DFT results

* C6H6AgClO4 [Cmcm]: r²SCAN+rVV10 phonon contribution to the Helmholtz free energy (T = 50 K) 181 meV atom⁻¹, phonon contribution to the Helmholtz free energy (T = 100 K) 178 meV atom⁻¹, phonon contribution to the Helmholtz free energy (T = 200 K) 169 meV atom⁻¹, phonon contribution to the Helmholtz free energy (T = 298 K) 156 meV atom⁻¹, phonon contribution to the Helmholtz free energy (T = 600 K) 94 meV atom⁻¹, phonon contribution to the Helmholtz free energy (T = 1000 K) -28 meV atom⁻¹
* AsCaF7 [P-1]: r²SCAN modulus of rigidity 17.6 GPa, modulus of elasticity in tension 46.4 GPa, Poisson ratio 0.32, D_calc 3.65 g/cm³, inverse volume compressibility 40.1 GPa, universal anisotropy index A^U 4.4
* Ga2O4V [Imma], at T = 300 K: r²SCAN+U median mean free path of heat-carrying phonons 120 nm, median speed of heat-carrying phonons 3.7 km/s, median phonon scattering time for heat-carrying modes 29 ps
* MnIr(101) [P4/mmm]/WC(10-10) [P-6m2]: r²SCAN+rVV10 work of separation 4.97 J/m², minimum distance across the interface d_min 1.99 Å, contact potential difference Φ(MnIr) − Φ(WC) -0.530 eV
* B12H12Sc [C2/c]: r²SCAN occupation n_3d per Sc atom 1.6, normalized first moment of the occupied Sc 3d projected density of states about the VBM -2.70 eV, occupation n_2p per B atom 2.4, normalized first moment of the occupied B 2p projected density of states about the VBM -6.13 eV, occupation n_1s per H atom 0.9, normalized first moment of the occupied H 1s projected density of states about the VBM -6.32 eV
* Ga3Nb2Ni [P63/mmc]: r²SCAN E_form -0.48 eV/atom
* Mg2MnO4Zn [I-42m]: r²SCAN+U ΔE_hull 82 meV atom⁻¹, D_calc 3.96 g/cm³
* Ni5Si [Cmmm]: HSE06 computed energy band gap 0.00 eV
* LiScNiSi [F-43m], +2.4% biaxial strain in the (001) plane: BLYP (remark: doubtful: the differences between the cells may be largely numerical noise or rounding) minimum optical phonon frequency ω_min at the Γ point (imaginary modes negative) 165.0 1/cm
* P4Sr3 [Fdd2]: r²SCAN+SOC (remark: The undoped crystal's own electrons and holes change the coefficient by 10 μV/K or more up to 10¹⁸ per cm³ at 900 K, and the second set's often at heavier doping and lower temperature too. Those values hang on the gap, and on giving electrons and holes the same relaxation time. r2SCAN usually makes a gap too narrow. HSE06 gives these bands a gap of 1.49 eV) conductivity-to-relaxation-time ratio (undoped, a direction, 600 K) 0.00035 ×10¹⁸ per Ω m s, conductivity-to-relaxation-time ratio (undoped, a direction, 900 K) 0.017 ×10¹⁸ per Ω m s, b-axis electrical conductivity per relaxation time σ/τ of the undoped material at 600 K 0.00027 ×10¹⁸ per Ω m s, b-axis electrical conductivity per relaxation time σ/τ of the undoped material at 900 K 0.018 ×10¹⁸ per Ω m s, undoped conductivity σ along lattice vector c divided by scattering time τ at 600 K 0.00023 ×10¹⁸ per Ω m s, undoped conductivity σ along lattice vector c divided by scattering time τ at 900 K 0.016 ×10¹⁸ per Ω m s
* Ga2Mg9Zn [P4/mmm]: r²SCAN Zn 3d PDOS at E_F (states/eV/Zn atom) 0.006, Ga 4s PDOS at E_F (states/eV/Ga atom) 0.051, Ga 4p PDOS at E_F (states/eV/Ga atom) 0.62
* CeReRuB6 [Imm2]: HSE06 B (HSE06) 281 GPa, shear modulus (HSE06) 162 GPa, modulus of elasticity (HSE06) 409 GPa